Simulation summary

SrPtSi in P2₁3 / r2SCAN, harmonic / r2SCAN first phonon gap ω_top/ω_bottom (no gap = 1) 1.43 / zero-point vibrational energy (ZPVE) from the r2SCAN meta-GGA 32.3 meV/atom / lattice vibrational entropy (r2SCAN, T = 298 K) 107.4 J/(mol K)
RuSb₂Te in P2₁/c, element: Sb / r2SCAN, harmonic / r2SCAN first phonon gap ω_top/ω_bottom (no gap = 1) 1 / zero-point vibrational energy (ZPVE) from the r2SCAN meta-GGA 28.6 meV/atom / lattice vibrational entropy (r2SCAN, T = 298 K) 140.0 J/(mol K) / Sb phonon band center from r2SCAN 141 cm^-1 / average force constant of the Sb atoms from the r2SCAN meta-GGA 161 N/m / 1D u_rms(Sb) at 0 K (r2SCAN) 0.0341 Å
Ga2S3 in R-3c / PET-OMAD-S (machine-learned potential) / lowest optical phonon frequency at Γ (imaginary shown as negative) 68.45 cm^-1 / linear CTE α_avg (300 K) 11.19 ppm/K / mode-averaged Grüneisen parameter at room temperature 1.450 / C_p at room temperature 115.35 J/(mol K) / 298.15 K entropy 147.25 J/(mol K); vs lab value: Ga2S3 (Cc): heat capacity = 24.999 cal/(mol K) (298 K), standard entropy = 34 cal/(mol K) (298 K)
filled skutterudite LaRu₄As₁₂ in Im3̄ / PBEsol, quasi-harmonic to first order, at constant pressure, with the electrons' part, if any / C_p at room temperature (PBEsol) 403 J/(mol K)
RuPd₃ in Pm3̄m / PET-OMAD-S (machine-learned potential) / linear CTE α_avg (300 K) 11.28 ppm/K / mode-averaged Grüneisen parameter at room temperature 2.726 / C_p at room temperature 97.48 J/(mol K) / 298.15 K entropy 133.44 J/(mol K)
In₂AlN₃ in P3m1 / DFT (PBEsol) / lowest optical phonon frequency at Γ (imaginary shown as negative) 69.84 cm^-1 / linear CTE α_avg (300 K) 3.690 ppm/K / in-plane (⊥ c) coefficient of linear thermal expansion at room temperature 4.233 ppm/K / linear thermal expansion coefficient parallel to the c axis at room temperature 2.605 ppm/K / mode-averaged Grüneisen parameter at room temperature 0.749 / C_p at room temperature 111.24 J/(mol K)
Ni2In3 in P-3m1 / PBEsol, harmonic, at constant volume / isochoric heat capacity at T = 298 K from harmonic lattice dynamics (DFT-PBEsol) 119.5 J/(mol K)
TlGaPAs in R3m / PET-OMAD-S (machine-learned potential) / 298.15 K entropy 144.24 J/(mol K)
thallium indium disulfide-II (TlInS2) in R3̄m / DFT (PBEsol) / 298.15 K entropy 163.96 J/(mol K)
MnV₂O₇ in P6₃/m / r2SCAN+U, quasi-harmonic to first order, at constant pressure / C_p(300 K) from r2SCAN+U 177 J/(mol K)
YNi2Si2 in I4/mmm / PET-OMAD-S (machine-learned potential) / lowest optical phonon frequency at Γ (imaginary shown as negative) 129.3 cm^-1 / linear CTE α_avg (300 K) 10.23 ppm/K / mode-averaged Grüneisen parameter at room temperature 1.665 / C_p at room temperature 112.85 J/(mol K) / 298.15 K entropy 134.25 J/(mol K)
KNa₂I₃O₉ in P3c1, element: K / a learned potential, harmonic, at constant volume, on a structure that the potential relaxed and DFT didn't / lattice specific heat C_v at 298 K (harmonic phonons, ML potential) 302 J/(mol K)